First-principles data

At the HSEsol level, tetragonal tungsten disilicide (space group I4/mmm, No. 139) shows a heat of formation of -0.43 eV/atom. In the lab, it shows a formation enthalpy of -22.168 kcal/mol (298 K).

According to r2SCAN meta-GGA, cubic uranium nitride has an energy required to separate the solid into free neutral atoms of 6.71 eV/atom. Measurements on it find a cohesive energy of 6.68 eV per atom (cubic, atomization enthalpy at 298 K, thermochemical cycle).